r2SCAN gives rhombohedral Ca₂AuN (R3m) a distance to the convex hull of 24 meV/atom, an E_coh per atom of 3.99 eV per atom, a ρ of 6.01 g/cc and a ΔE_f with SOC of -0.872 eV per atom.

PBEsol predicts that rhombohedral Ba₂OsBiO₆ (R3̄) (remark: not the ground state) has a lowest zone-centre optic mode frequency (negative when imaginary) of 42.24 cm⁻¹.